First-principles data

We ran revPBE+D3 on InKSe2 (space group C2/c) (remark: it relaxed far from the starting structure) and found that its unit cell volume (64 atoms) is 1953 Å³ and its volume per atom is 30.52 Å³.
We ran PET-OMat-S+D3(BJ) (machine-learned potential) on IF (space group Cmcm) (remark: doubtful: it relaxed to a cell whose proportions differ from the given one's by over 8%) and found that its unit cell volume is 224.7 Å³, its number of atoms in the cell is 8 and its volume per atom is 28.09 Å³.
We ran PET-OMat-S+D3(BJ) (machine-learned potential) on C6H10Cl4N4Pt (space group P-1) and found that its unit cell volume (25 atoms) is 310.0 Å³.
When PrLiBr2 (space group P6_3/mmc) is calculated with r2SCAN+rVV10, the unit cell volume is 192.6 Å³ and the number of formula units Z is 2.
When GdOsH4 (space group C2221) is calculated with r²SCAN, the unit cell volume is 221.8 Å³ and the number of atoms in the cell is 24.
When IrBaLiH6 (space group F-43m) is calculated with PBEsol, the unit cell volume is 435.8 Å³ and the number of formula units Z is 4.
When lithium indium selenide (LiInSe2) (space group P-4m2) is calculated with HSE06, the unit cell volume is 104.4 Å³ and the number of atoms in the cell is 4.
We ran PET-OMat-S (machine-learned potential) on Bi2Mg2Ca (space group P-3m1) and found that its unit cell volume (Z = 1) is 154.3 Å³.